Computed values

| Formula | Space group | Theory | Unit cell volume [Å³] | Number of formula units Z |
|---|---|---|---|---|
| K4BaSnSe2Te2 | Pm | DFT (r2SCAN) | 446.9 | 1 |